Calculated properties

Compound  Space group  Functional  Unit-cell volume [Å³]  Number of formula units Z
Pt3AuAg  P-1  EAM (force field)  154.2  2